| crystal | space group | functional | thermoelectric power of the undoped crystal at 300 K [μV/K] | thermoelectric power of the undoped crystal at 600 K [μV/K] | thermoelectric power of the undoped crystal at 900 K [μV/K] |
|---|---|---|---|---|---|
| hexagonal SmAgPb | P6₃mc, hexagonal | HSE06 | -14 | -24 | -28 |